DFT results

With r²SCAN, we obtain for CuMgPt2O6 [Cmmm, no. 65] an energy of formation of -1.17 eV/atom. Calculations on KAuS2O8 [P-1, no. 2] with MACE-MPA-0 (machine-learned potential) yield an energy of formation of -1.39 eV/atom.